Calculated properties

In$_{2}$Ir$_{2}$MgNiZr$_{3}$ in Amm2, No. 38 by SevenNet-0 (machine-learned potential) (remark: doubtful: it relaxed to a cell whose proportions differ from the given one's by over 8%) => unit-cell volume 340.2 Å³, number of atoms in the cell 18
MgPt2Ga2 in Pmmn by r2SCAN => unit-cell volume (Z = 2) 167.3 Å³